At the r2SCAN with HSE06 band edges level, Vac_Ge in Bi2GeO5 in Cmc21 (in the growth environment that most promotes this defect) shows a formation energy with Fermi level at valence band top (charge -4) of 11.22 eV.